First-principles data

CaLa2Zn (space group P4/mmm)
functional: WC
density of states within about 0.2 eV of the Fermi level: 1.149 states/eV per atom